Simulation summary

Formula	Space group	Functional	Result
In2SnF6	C2/m	OFR2	unit-cell volume (18 atoms) 322.7 Å³
Ca4PtIn	C2/c	r²SCAN	unit-cell volume (24 atoms) 720.5 Å³; volume per atom 30.02 Å³